DFT results

When tetragonal SiS2 [I-42d] (-1.6% biaxial strain in the (110) plane) is calculated with M06, the calculated band gap is 4.99 eV.
We ran DFT (r2SCAN) on Sc2Pd9Cu [P4/mmm] and found that its plasma energy ħω_p is 3.80 eV, its Fermi-surface rms average of vF is 2.86 ×10⁵ m/s, its ρ0λ product is 12.0 ×10⁻¹⁶ Ω m², its lowest free-carrier plasma energy is 3.16 eV, its maximum Drude plasma frequency is 4.08 eV and its product of bulk resistivity and mean free path (ρ0λ) along the optimal axis is 11.1 ×10⁻¹⁶ Ω m².
We ran DFT (r2SCAN) on Ca3Pd2Au2Ge4 [Immm] and found that its bulk resistivity times mean free path along the axis where the product is largest is 27.1 ×10⁻¹⁶ Ω m².
When CrMn4Co3 [P4/mmm] is calculated with DFT (r2SCAN), the per-atom electron population of the occupied Cr(3d) states is 5.0, the centroid of the occupied Cr 3d PDOS (EF = 0) is -2.62 eV, the per-atom electron population of the occupied Mn(3d) states is 5.7, the centroid of the occupied Mn 3d PDOS (EF = 0) is -2.27 eV, the per-atom electron population of the occupied Co(3d) states is 7.9 and the centroid of the occupied Co 3d PDOS (EF = 0) is -1.79 eV.
We ran r2SCAN+rVV10 on P63/mmc PtSn(10-11) on P4/nmm BaHI(001) (remark: this method failed a lab check: work of separation) and found that its work of separation W_sep is 0.56 J m-2.
We ran DFT (r2SCAN) on La3Al4Sn2 [C2/m] and found that its stiffness matrix element C46 is -0.2 GPa.
We ran DFT (r2SCAN) on Ba3Ge6O9N4 [P3] and found that its n-type DOS effective mass is 0.40 m₀, its NC (300 K) is 6.4e+18 cm⁻³, its energy separation to the next conduction band is 1.71 eV, its hole effective mass mh* is 12 m₀, its m*_DOS,h is 15 m₀ and its effective density of states in the valence band at room temperature is 1.4e+21 cm⁻³.
When Ta4CdRh11 [Amm2] (near configuration) is calculated with DFT (PBEsol), the D(E) averaged from about 0.4 eV below to about 0.4 eV above EF is 0.555 states/eV per atom.